We ran DFT (r2SCAN) on V3Cr3Mn2 (Pmmm) and found that its resistivity times mean free path along worst axis is 16.2 ×10⁻¹⁶ Ω m² and its spin polarisation of current is -2 %.